Simulation summary

[DFT-r2SCAN] Cu₂CdSi₀.₅Ge₀.₅S₄ (Pmn2₁, No. 31), random alloy: cell volume per atom = 19.4 Å³/atom
[DFT-r2SCAN] amorphous Hf51Al33Zr16 oxide (remark: a learned potential made the glass): total dielectric constant (electronic + ionic) = 16.839
[SevenNet-0 (machine-learned potential)] thortveitite-type lutetium disilicate: bulk modulus K = 148 GPa
[r2SCAN+rVV10] Sr₂B₂O₅(101) [P2₁/c] on Al₂O₃(011̄2) [R3̄c]: work of separation W_sep = 1.22 J/m², smallest cross-interface atomic separation = 1.83 angstrom, dipole-induced potential shift at the interface = -4.14 eV
[DFT-r2SCAN] Re2FePd (P-6m2): bulk modulus K = 267 GPa
[DFT-r2SCAN] La2Ni2Zn3Al (Cm) (remark: metallic, and in good metals electrons carry most of the heat): bulk modulus divided by modulus of rigidity = 2.35, longitudinal sound velocity = 4.20 km/s, S-wave velocity V_S = 2.19 km/s, Debye velocity = 2.45 km/s, θ_D = 275 K, κ_ph,min = 0.68 W/m-K
[r2SCAN+rVV10] YBeBi(0 1 0) surface (Cmcm, No. 63): E_vac − E_F = 4.72 eV
[DFT-HSE06] CaLa₂TiO₆ (P2₁/c, No. 14): computed band gap E_g = 5.02 eV
[r2SCAN+U] AgTi(SO4)2 (C2/m): energy separation to the next valence band of the same spin = 0.76 eV
[r2SCAN and HSE06] Co2CrS4 (Imma): maximum polar-mode LO frequency ω_LO = 405 1/cm
[r2SCAN+rVV10] In₂ZrBr₂Cl₄ (C2/m, No. 12): magnitude of e²qQ/h at the Zr site = 18.6 MHz, max. NQR freq. (Zr) = 5.52 MHz, V_zz(Br) = 7.30 ×10²¹ V/m², Br quadrupolar asymmetry parameter η_Q = 0.05, magnitude of e²qQ/h at the Br site = 54.5 MHz, max. NQR freq. (Br) = 27.3 MHz
[r2SCAN+rVV10] Te(101̄0) [P3₁21] on Al₄C₃(0001) [R3̄m]: work of separation W_sep = 0.42 J/m², smallest cross-interface atomic separation = 2.89 angstrom, dipole-induced potential shift at the interface = 0.16 eV
[DFT-r2SCAN] CaIrF6·2H2O (P21/c): nearest-neighbour bond length d(O–H) = 0.97 angstrom, nearest-neighbour bond length d(H–F) = 1.70 angstrom, nearest-neighbour bond length d(Ir–F) = 1.91 angstrom, nearest-neighbour bond length d(Ca–F) = 2.29 angstrom
[DFT-r2SCAN] Pa₂FePt₃Si₄ (P4̄m2, No. 115): Fe-projected spin moment magnitude from a calculation with spin-orbit coupling = 1.91 μB
[r2SCAN+rVV10] AlInN₂(110) [Pmc2₁] [wurtzite (10-10)] on Rb₂P₃(111) [Fmmm]: work of separation W_sep = 0.75 J/m², smallest cross-interface atomic separation = 1.73 angstrom, dipole-induced potential shift at the interface = 1.72 eV
[SevenNet-0 (machine-learned potential)] NbAsP (C2/m): ΔH_f = -0.65 eV per atom
[DFT-r2SCAN] HfTiFe₂ (Fm3̄m, No. 225): interband part of Im ε(ω) at a photon energy of 0.5 eV = 25, interband part of Im ε(ω) at a photon energy of 0.75 eV = 23, interband part of Im ε(ω) at a photon energy of 1 eV = 20, interband part of Im ε(ω) at a photon energy of 1.25 eV = 19, interband part of Im ε(ω) at a photon energy of 1.5 eV = 22, interband part of Im ε(ω) at a photon energy of 2 eV = 32
[DFT-r2SCAN] amorphous Si₀.₆₄Al₀.₃₆O₀.₆₉₃N₀.₇₅₁ (remark: a learned potential made the glass): total dielectric constant (electronic + ionic) = 7.676
[DFT-r2SCAN] Ba₂Au₄InSi₃ (P4̄m2, No. 115): cell volume per atom = 22.4 Å³/atom
[DFT-HSE06] Ti₂VC₂(0 0 1) surface (C2/m, No. 12), 5.5 Å thick film: computed band gap E_g = 0.00 eV
[DFT-r2SCAN] BaPbBO₃Br (P3, No. 143), (0001) biaxial strain, ε = +1.2%: unit-cell edge length a = 5.178 angstrom, c = 7.065 angstrom, calculated density = 4.892 g/cm³, avg. NN distance r_NN = 1.970 angstrom, shortest bond length from Ba to its first coordination sphere = 2.592 angstrom, maximum first-shell Ba–neighbour separation r_max = 2.592 angstrom
[r2SCAN+U] ZnFe(CO₃)₂ (P1̄, No. 2), T/K = 300: median phonon MFP for thermal transport = 15 nm, v_median of heat-carrying phonons = 3.2 km/s, median phonon lifetime (heat-carrying modes) = 3.9 ps
[r2SCAN with HSE06 band edges] half-Heusler ScNiBi, Te substitutional on Bi, in the growth regime where the defect forms most readily: formation energy (charge +1, Fermi level at VBM) = 0.21 eV, formation energy (charge 0, Fermi level at VBM) = 0.45 eV
[MACE-MPA-0 (machine-learned potential)] HfZr₂C (Cmmm, No. 65): cell volume per atom = 18.4 Å³/atom